Formula & Symmetry & Theory & Result \\
\hline
Mg$_3$Al intermetallic & I4/mmm & r²SCAN & E$_{hull}$ 34 meV atom⁻¹; atomization energy per atom 2.16 eV/atom; N(E$_F$) 0.38 per eV per atom; Sommerfeld constant without mass enhancement 3.60 mJ/(mol K²); density ρ 2.00 g/cc \\
YbMg2Cu9 & P63/mmc & r²SCAN & E$_{hull}$ 0.0 meV atom⁻¹; atomization energy per atom 3.53 eV/atom; N(E$_F$) 0.42 per eV per atom; Sommerfeld constant without mass enhancement 11.8 mJ/(mol K²); density ρ 7.73 g/cc; heat of formation with spin-orbit effects included -0.160 eV/atom \\
La$_8$Ge$_5$Sb & I$\bar{4}$ & r²SCAN & E$_{hull}$ 4 meV atom⁻¹; atomization energy per atom 4.84 eV/atom; N(E$_F$) 0.72 per eV per atom; Sommerfeld constant without mass enhancement 23.8 mJ/(mol K²); density ρ 6.28 g/cc; heat of formation with spin-orbit effects included -1.032 eV/atom \\
VRh2Ir & Ama2 & r²SCAN & E$_{hull}$ 0.0 meV atom⁻¹; atomization energy per atom 6.15 eV/atom; N(E$_F$) 0.49 per eV per atom; Sommerfeld constant without mass enhancement 4.60 mJ/(mol K²); density ρ 13.77 g/cc; heat of formation with spin-orbit effects included -0.476 eV/atom \\
tungsten manganese carbide W$_6$Mn$_6$C & Fd$\bar{3}$m & r²SCAN & E$_{hull}$ 88 meV atom⁻¹; atomization energy per atom 5.69 eV/atom; N(E$_F$) 0.63 per eV per atom; Sommerfeld constant without mass enhancement 19.2 mJ/(mol K²); density ρ 14.23 g/cc; heat of formation with spin-orbit effects included 0.066 eV/atom \\
ScPtCu$_4$ intermetallic & F$\bar{4}$3m & r²SCAN & E$_{hull}$ 20 meV atom⁻¹; atomization energy per atom 4.63 eV/atom; N(E$_F$) 0.76 per eV per atom; Sommerfeld constant without mass enhancement 10.74 mJ/(mol K²); density ρ 10.27 g/cc; heat of formation with spin-orbit effects included -0.412 eV/atom \\
terbium antimonide Tb$_5$Sb$_3$ & P6$_3$/mcm & r2SCAN+rVV10 & E$_{hull}$ 0.0 meV atom⁻¹; N(E$_F$) 0.68 per eV per atom; Sommerfeld constant without mass enhancement 12.88 mJ/(mol K²); density ρ 8.82 g/cc; non-4f contribution to the total magnetic moment 0.00 μB per formula unit; heat of formation with spin-orbit effects included -1.133 eV/atom \\
gadolinium nickel oxide GdNi$_2$O$_4$ & Fd$\bar{3}$m & r2SCAN+U & E$_{hull}$ 192 meV atom⁻¹; N(E$_F$) 0.52 per eV per atom; Sommerfeld constant without mass enhancement 8.54 mJ/(mol K²); density ρ 6.77 g/cc \\